cubic pyrochlore Gd$_{2}$Pt$_{2}$O$_{7}$
functional: BEEF-vdW
magnetic moment per formula unit: 0.00 μB

TlMn2CrO6 (P-1)
functional: r²SCAN+rVV10
magnetic moment per formula unit: 0.00 μB